According to DFT (r2SCAN), Mg2Rh5GaSi2 in P4/mbm has an average Bader charge of Mg of 1.64 e, an average Bader charge of Rh of -1.13 e, an average Bader charge of Ga of 0.47 e and an average Bader charge of Si of 0.94 e. At the r2SCAN+rVV10 level, monoclinic CuClF4 in P2/c shows a net spin moment of 0.00 μ_B/atom.